crystal	symmetry	functional	lowest optical phonon at the zone centre (negative if imaginary) [cm⁻¹]	mean linear thermal expansion coefficient at 300 K [10⁻⁶/K]	mean Grüneisen parameter at 300 K	heat capacity at constant pressure at 300 K [J/(mol K)]	entropy at 298.15 K [J/(mol K)]
IrScSn	No. 216	GGA-PBEsol	136.6	8.637	1.694	75.03	115.77
PdPtS<sub>2</sub>	No. 47	GGA-PBEsol	110.7	3.748	0.686	87.00	112.20
AlPt<sub>2</sub>	No. 225	GGA-PBEsol	158.7	8.152	1.955	69.78	98.67
Sc2AgSn	Fm-3m	GGA-PBEsol	86.18	13.80	1.795	100.28	163.64